{"formula": "Sr2PtSi3", "sg": "Fmmm", "xc": "DFT (r2SCAN)", "volume of the unit cell [Å³]": 1108, "number of atoms in the cell": 48}
{"formula": "TiAlRu", "sg": "Pmma, orthorhombic", "xc": "SCAN+rVV10", "volume of the unit cell [Å³]": 356.1, "number of formula units Z": 8}
{"formula": "BaCr₂Bi₂O", "sg": "P4/mmm, tetragonal", "xc": "DFT-PBE", "unit cell volume (Z = 1) [Å³]": 143.2}
{"formula": "CaNiCuSi2", "sg": "I-4m2", "xc": "MS-B86bl", "volume of the unit cell [Å³]": 157.5, "number of formula units Z": 2}
{"formula": "K₂SbNbO₆", "sg": "Pmm2, orthorhombic", "xc": "MACE-MPA-0 (machine-learned potential)", "volume of the unit cell (Z = 1) [Å³]": 132.2}
{"formula": "LaFeRhSi₂", "sg": "F222, orthorhombic", "xc": "PET-OMat-S (machine-learned potential)", "unit cell volume [Å³]": 341.5, "number of atoms in the cell": 20}
{"formula": "Ag₂BaGeCl₆", "sg": "R3, rhombohedral", "xc": "r2SCAN+rVV10+SOC", "cell volume (hexagonal axes, Z = 3) [Å³]": 805.9, "volume per atom [Å³]": 26.86}
{"formula": "LiCa₂AgBr₆", "sg": "R3, rhombohedral", "xc": "DFT (r2SCAN)", "unit cell volume (hexagonal axes, 30 atoms) [Å³]": 867.6}
{"formula": "Sr₃ZnIn", "sg": "Cmcm, orthorhombic", "xc": "PET-OMat-S (machine-learned potential)", "unit cell volume (20 atoms) [Å³]": 735.5}
{"formula": "ZrWN₂", "sg": "R-3m, rhombohedral", "xc": "DFT-PBE", "volume of the unit cell (hexagonal axes) [Å³]": 133.1, "number of atoms in the cell": 12, "volume per atom [Å³]": 11.09}
{"formula": "CdZnSeTe", "sg": "Pmm2, orthorhombic", "xc": "PET-OMat-S+D3(BJ) (machine-learned potential)", "unit cell volume [Å³]": 102.6, "number of atoms in the cell": 4}
{"formula": "Ti₃Cu₂AgS₈", "sg": "R-3m, rhombohedral", "xc": "r2SCAN+SOC", "volume of the conventional unit cell (hexagonal axes, 42 atoms) [Å³]": 769.1}
{"formula": "CrRu₂MgZn", "sg": "Pmmn, orthorhombic", "xc": "HSEsol", "unit cell volume (Z = 4) [Å³]": 273.2}
{"formula": "YbTi₈O₆", "sg": "C2/m, monoclinic", "xc": "DFT (r2SCAN)", "unit cell volume (30 atoms) [Å³]": 382.8}
{"formula": "Cu2ZnSnSSe3", "sg": "P1", "xc": "DFT-PBEsol", "volume of the unit cell (8 atoms) [Å³]": 175.0}
{"formula": "Ga₂CO", "sg": "P-6m2, hexagonal", "xc": "SevenNet-l3i5 (machine-learned potential)", "unit cell volume (Z = 1) [Å³]": 47.43}
{"formula": "PdTeSe", "sg": "P3m1, trigonal", "xc": "r2SCAN+rVV10", "unit-cell volume [Å³]": 65.94, "number of formula units Z": 1, "volume per atom [Å³]": 21.98}
{"formula": "ScIrSbTe₅", "sg": "P1, triclinic", "xc": "r2SCAN+rVV10", "volume of the unit cell (Z = 10) [Å³]": 2266}
{"formula": "Co₄HfVSi₄", "sg": "Cmmm, orthorhombic", "xc": "DFT-PBE", "unit cell volume [Å³]": 259.4, "number of atoms in the cell": 20, "volume per atom [Å³]": 12.97}
{"formula": "Ga2AsSb", "sg": "R-3m", "xc": "DFT-PBEsol", "unit cell volume (hexagonal axes) [Å³]": 250.4, "number of atoms in the cell": 12}
{"formula": "MnGaAl₂", "sg": "I4/mmm, tetragonal", "xc": "DFT (LDA)", "unit cell volume [Å³]": 106.0, "number of formula units Z": 2}
{"formula": "GaAl₃As₃Sb", "sg": "R3m, rhombohedral", "xc": "DFT (r2SCAN)", "unit cell volume (hexagonal axes, 24 atoms) [Å³]": 586.7, "volume per atom [Å³]": 24.44}
{"formula": "WNb2CN2", "sg": "C2", "xc": "PET-MAD-S 1.6 (machine-learned potential)", "unit cell volume [Å³]": 129.5, "number of atoms in the cell": 12}
{"formula": "CaInGa", "sg": "P-6m2", "xc": "DFT (r2SCAN)", "conventional cell volume [Å³]": 143.8, "number of atoms in the cell": 6}